{"compound": "In3AsSe2S", "space_group": "Cm", "method": "HSE06+D3", "volume of the conventional unit cell (Z = 2) [Å³]": 373.7}
{"compound": "Bi2Ir2Ba", "space_group": "I4/mmm", "method": "DFT-PBEsol", "unit cell volume (10 atoms) [Å³]": 254.9}
{"compound": "LuLiCs2F6", "space_group": "Fm-3m", "method": "r2SCAN0", "volume of the unit cell (Z = 4) [Å³]": 664.0}
{"compound": "caesium iodate (CsIO3)", "space_group": "R3m", "method": "r2SCAN+D3(BJ)-ATM", "unit cell volume (hexagonal axes) [Å³]": 302.8, "number of formula units Z": 3}
{"compound": "HgBe3Se4", "space_group": "P-43m", "method": "DFT-PBEsol", "conventional cell volume (8 atoms) [Å³]": 156.5, "volume per atom [Å³]": 19.57}
{"compound": "Zr2CeCN2", "space_group": "C2/m", "method": "DFT-r2SCAN", "cell volume (24 atoms) [Å³]": 326.6}
{"compound": "indium monoantimonide (InSb)", "space_group": "C2/m", "method": "DFT (LDA)", "unit cell volume [Å³]": 104.0, "number of formula units Z": 2, "volume per atom [Å³]": 26.00}
{"compound": "Ba4Pd8As4Bi3Sb", "space_group": "Amm2", "method": "DFT-r2SCAN", "unit-cell volume (40 atoms) [Å³]": 952.8}
{"compound": "CdHgZn3Se5", "space_group": "Imm2", "method": "SevenNet-l3i5 (machine-learned potential)", "volume of the conventional unit cell [Å³]": 524.3, "number of atoms in the cell": 20}
{"compound": "CrNaRbO4", "space_group": "P63", "method": "r2SCAN+rVV10", "unit-cell volume [Å³]": 251.3, "number of atoms in the cell": 14}
{"compound": "Co5Ti", "space_group": "F-43m", "method": "DFT-PBEsol", "remark": "doubtful", "unit cell volume (Z = 4) [Å³]": 273.3}
{"compound": "PdPt2Si", "space_group": "I4/mcm", "method": "DFT-r2SCAN", "cell volume V (16 atoms) [Å³]": 234.6}